DFT results

Q: What does DFT (r2SCAN) give for Ti$_2$MnFeRuCu in P4mm (remark: the magnetic order is undecided)?
A: The largest local moment is 3.71 Bohr magnetons, the saturation magnetisation μ_0M_s is 0.08 T, the magnitude of the spin polarisation P at the Fermi energy is 18 % and the energy advantage of parallel spin alignment over the best alternative arrangement is -161 meV per magnetic atom.

Task: estimate the r2SCAN + SOC result for C$_{15}$H$_{13}$ClNO$_2$PSe in P$\bar{1}$.
Answer: bandgap (r2SCAN, SOC included) 3.06 eV

Q: What does DFT (r2SCAN) give for SrPa(BO$_3$)$_2$ in R$\bar{3}$?
A: The formation energy relative to the convex hull is 59 meV atom⁻¹, the cohesive energy of the solid is 6.92 eV atom⁻¹, the theoretical density is 5.34 g/cm³ and the DFT+SOC formation energy is -3.155 eV atom⁻¹.

Q: What does DFT (r2SCAN) give for ordered ZnSn$_{0.5}$Ge$_{0.5}$N$_2$ in Pmn2$_1$?
A: The wavenumber of the highest-lying longitudinal polar phonon is 756 cm^-1.

Q: What does hybrid DFT (HSE06) give for substitutional Te on the As site in BaGa$_2$As$_2$ in P2$_1$/c (atomic position 4e: 0.24, 0.68, 0.05) (remark: further charges may be stable)?
A: The (+/-) transition level above the valence band is 1.60 eV and the (+/-) transition level below the conduction band is 0.13 eV.

Q: What does M06-SX give for W$_2$S in P4/nmm (at the lattice parameters of Nb$_2$S)?
A: The computed energy gap is 0.0 eV.

Q: What does r2SCAN with HSE06 band edges give for a S monovacancy in BaYAuS$_3$ in Cmcm (Wyckoff position 8f (0, 0.37, 0.55), at the chemical potential limit most favorable to the defect) (remark: further charges may be stable; By its imaginary polar vibration the perfect crystal would distort at 0 K, and these numbers are for the undistorted form)?
A: The E$_{form}$ (E$_F$ at midgap) is 1.60 eV.

Task: estimate the r2SCAN + SOC result for SnSb$_6$Te$_{10}$ in R$\bar{3}$m.
Answer: spin splitting ΔE$_{VB}$ 0.00 meV, coefficient α of the SOC-induced valence-band spin splitting 0.00 eV Å, spin-orbit-induced spin splitting in the conduction band 0.00 meV and SOC-induced spin-splitting parameter α (conduction band) 0.00 eV Å

Task: estimate the r2SCAN+U result for ordered Mg$_{0.5}$Zn$_{0.5}$VO$_3$ in Cm.
Answer: magnitude of the Zn quadrupole coupling constant 28.1 MHz and frequency of the uppermost Zn NQR line 8.01 MHz

Task: estimate the DFT (r2SCAN) result for NiAs on AlAs(001).
Answer: energy per unit interface area 1.03 J/m^2

Task: estimate the DFT (r2SCAN) result for a (01$\bar{1}$2)-oriented YHf$_2$N$_3$ surface in P$\bar{3}$m1.
Answer: E$_{surf}$ 1.5 J/m^2

Task: estimate the r2SCAN+DMFT at 600 K with a fixed double counting result for B20 CoSi in P213.
Answer: minimum of the magnetic-ion character at the VBM and at the CBM (DMFT, 0 if gapless or if the gap is set by a wide band) 0.00 %

Task: estimate the hybrid DFT (HSE06) result for NbRh$_2$Zn in I4/mmm.
Answer: incompressibility 230 GPa

Task: estimate the r2SCAN with the coupling to phonons result for Zr$_2$TiC$_3$ in P$\bar{3}$m1.
Answer: Sommerfeld constant from r2SCAN with any spin-orbit coupling correction included 2.31 mJ/(mol K²)

Q: What does HSE06 + SOC give for conduction electrons in AgGaP$_2$S$_6$ in C2?
A: The maximum power factor divided by relaxation time at room temperature is 4.8 ×10¹⁰ W/(m K² s), the maximum power factor divided by relaxation time at 600 K is 9.8 ×10¹⁰ W/(m K² s) and the maximum power factor divided by relaxation time at 900 K is 14 ×10¹⁰ W/(m K² s).

Task: estimate the HSE06 + SOC result for conduction electrons in K2NiF4-type Ba$_2$PbO$_4$.
Answer: maximum power factor divided by relaxation time at room temperature 2.6 ×10¹⁰ W/(m K² s), maximum power factor divided by relaxation time at 600 K 7.3 ×10¹⁰ W/(m K² s) and maximum power factor divided by relaxation time at 900 K 14 ×10¹⁰ W/(m K² s)

Q: What does r2SCAN+rVV10 give for the (210) surface of Hg4BeSe5 in I-4?
A: The surface semilocal IP is 5.57 eV and the surface electron affinity χ from a semilocal functional is 5.37 eV.

Q: What does r2SCAN + SOC give for MgNiRh4Ga2 in P4/mmm?
A: The orbital moment μ$_L$ of Ni for spins parallel to the c axis is 0.088 Bohr magnetons and the Ni orbital moment for magnetization along the a axis is 0.088 Bohr magnetons.

Task: estimate the r2SCAN+U result for Sr$_2$TiTaO$_6$ in P$\bar{1}$.
Answer: formation energy per atom -3.4 eV atom⁻¹

In experiments on FeF3 (trigonal, R-3c), the formation enthalpy is -1042 kJ/mol.
Q: What does r2SCAN+U give for FeF3 in C2/m?
A: The formation energy per atom is -2.4 eV atom⁻¹.

Q: What does DFT (r2SCAN) give for SrZn$_3$ in Cmcm?
A: The resistivity × MFP, worst axis is 24.4 ×10⁻¹⁶ Ω m².

Q: What does r2SCAN with HSE06 band edges give for interstitial Ti in SrTiO3 in R-3c (remark: further charges may be stable; By its imaginary polar vibration the perfect crystal would distort at 0 K, and these numbers are for the undistorted form)?
A: The zero-phonon line energy E$_{ZPL}$ for capture of a hole by the defect with charge +3 is 2.67 eV, the Franck–Condon shift for hole capture at charge +3 is 0.78 eV, the mean phonon energy ħω for hole capture at q = +3 is 61 meV, the lower limit on the Huang–Rhys factor for hole capture by a center of charge +3 is 12.7, the classical barrier for nonradiative hole capture in charge state +3 is 1.15 eV and the PL band maximum ħω_max for radiative capture of a VBM hole in charge state +3 is 1.89 eV.

Task: estimate the r2SCAN+rVV10 result for CdInPSe in R3m (300 K).
Answer: cubic force at classical thermal amplitudes (% of harmonic) 20, four-phonon percentage of the total scattering rate of heat-carrying phonons 23 and off-diagonal contribution to lattice thermal conductivity in percent 1

Q: What does PET-OMat-S (machine-learned potential) give for CoNi5Ti in I4mm?
A: The modulus of rigidity (Hill average) is 73.71 GPa, the E$_{VRH}$ is 194.9 GPa, the C$_{11}$ is 274.0 GPa, the C$_{12}$ is 109.3 GPa, the C$_{13}$ is 157.4 GPa and the C$_{33}$ is 249.2 GPa.